First-principles data

monoclinic GeS3Si2Y6 (space group C2/m) was studied in hybrid DFT (HSE06), where its calculated band-gap energy equals 0.00 eV.